Within r2SCAN+rVV10 shifted to the HSE06 gap, CaCl2·2H2O (Pbcn) is found to have an onset of direct absorption at 1 per μm of 7.03 eV, a theoretical onset above band gap of 0.15 eV, an onset of direct absorption at 10 per μm of 7.88 eV, a direct absorption at 589 nm of 0.00 per μm and an efficiency of an ideal solar cell 0.5 μm thick by direct absorption of 0.0 %.

CsCaHfF7 (Cmcm) was studied in r2SCAN shifted to the HSE06 gap, where its onset of direct absorption at 1 per μm equals 9.27 eV, its theoretical onset above band gap equals 0.36 eV, its onset of direct absorption at 10 per μm equals 9.89 eV, its direct absorption at 589 nm equals 0.00 per μm and its efficiency of an ideal solar cell 0.5 μm thick by direct absorption equals 0.0 %.

Within r2SCAN+rVV10 shifted to the HSE06 gap, KNa2InCl4 (P2/m) is found to have an onset of direct absorption at 1 per μm of 3.86 eV, a theoretical onset above band gap of 0.21 eV, an onset of direct absorption at 10 per μm of 4.14 eV, a direct absorption at 589 nm of 0.00 per μm and an efficiency of an ideal solar cell 0.5 μm thick by direct absorption of 0.1 %.

MgHfCl6 (P-31c) was studied in r2SCAN+rVV10 shifted to the HSE06 gap, where its onset of direct absorption at 1 per μm equals 5.50 eV, its theoretical onset above band gap equals 0.08 eV, its onset of direct absorption at 10 per μm equals 5.61 eV, its direct absorption at 589 nm equals 0.00 per μm and its efficiency of an ideal solar cell 0.5 μm thick by direct absorption equals 0.0 %.